DFT results

According to r2SCAN, Mn2NbTi3 (P4/mmm) has a bulk modulus of 125 GPa.
According to r2SCAN, TiGdO3Cl (C2/m) has a bulk modulus of 98 GPa.
At the r2SCAN level, AlCo2Zr2 (Immm) shows a bulk modulus of 140 GPa.
According to rev-vdW-DF2, La2S2Se (R-3m) has a bulk modulus of 29 GPa.